When Mg4Pd2In5 (space group P2/m, No. 10) is calculated with r²SCAN, the stiffness matrix element C46 is 3.0 GPa.
When La2Au12Si7 (space group P-3, No. 147) is calculated with r²SCAN, the Bader volume averaged over La sites is 21.2 Å3, the Bader volume averaged over Au sites is 21.2 Å3 and the Bader volume averaged over Si sites is 13.1 Å3.
When ordered BeTe0.6Se0.4 (space group I-4m2, No. 119) is calculated with r²SCAN, the V_zz(Se) is -4.12 ×10²¹ V/m² and the EFG asymmetry (Se) is 0.15.
When ScAg4In (space group P6/mmm, No. 191) is calculated with r²SCAN, the average volume per atom is 19.2 Å³/atom.